Computed values

Crystal, Space group, Theory, Result
Er4Sb3, No. 220, r2SCAN+rVV10, N(EF) with SOC 0.90 per eV per atom
rock-salt ThS, -, r2SCAN meta-GGA, N(EF) with SOC 0.63 per eV per atom
LiPaPt2P2, No. 164, r2SCAN meta-GGA, N(EF) with SOC 0.37 per eV per atom
In2SnTe2, No. 12, r2SCAN+rVV10, N(EF) with SOC 0.019 per eV per atom
Rh2Pd2Pt3, C2/m, r2SCAN meta-GGA, N(EF) with SOC 1.33 per eV per atom
Ba2Au5Al, I4mm, r2SCAN meta-GGA, N(EF) with SOC 0.39 per eV per atom
MgMo2Ir3, No. 123, r2SCAN meta-GGA, N(EF) with SOC 0.61 per eV per atom
Hf4GeSe5, No. 12, r2SCAN meta-GGA, N(EF) with SOC 0.30 per eV per atom
Pt2Zn3Sn2, No. 194, r2SCAN meta-GGA, N(EF) with SOC 0.26 per eV per atom
Ba3Ga4Sn7, C2/m, r2SCAN meta-GGA, N(EF) with SOC 0.34 per eV per atom
Sc2Mg2Pt3, R-3m, r2SCAN meta-GGA, N(EF) with SOC 0.51 per eV per atom; cohesive energy Ec including the spin-orbit interaction 4.89 eV per atom
Mg5Pd2Au, No. 55, r2SCAN meta-GGA, N(EF) with SOC 0.28 per eV per atom
MgAu5Zn2, No. 42, r2SCAN meta-GGA, N(EF) with SOC 0.29 per eV per atom
HfCoNiGa, F-43m, r2SCAN meta-GGA, N(EF) with SOC 0.21 per eV per atom
LaGa2Sb, P4/mmm, r2SCAN meta-GGA, N(EF) with SOC 0.34 per eV per atom
Mg6PdPt2, No. 164, r2SCAN meta-GGA, N(EF) with SOC 0.35 per eV per atom
Sr5Sn3F, No. 140, r2SCAN meta-GGA, N(EF) with SOC 0.46 per eV per atom
Pt4ZnSi3, No. 6, r2SCAN meta-GGA, N(EF) with SOC 0.21 per eV per atom; cohesive energy Ec including the spin-orbit interaction 5.18 eV per atom
IrPtGe4, I41/amd, r2SCAN meta-GGA, N(EF) with SOC 0.21 per eV per atom
Sr5Sn2Bi2, Cmce, r2SCAN+rVV10, N(EF) with SOC 0.36 per eV per atom
SrRh2IrGa4, No. 166, r2SCAN meta-GGA, N(EF) with SOC 0.42 per eV per atom
CoPd3Au, No. 8, r2SCAN meta-GGA, N(EF) with SOC 0.59 per eV per atom
Ca3Pt2Al2, No. 57, r2SCAN meta-GGA, N(EF) with SOC 0.43 per eV per atom; cohesive energy Ec including the spin-orbit interaction 4.27 eV per atom
BaAgSn2S4, Cmcm, r2SCAN+rVV10, N(EF) with SOC 0.36 per eV per atom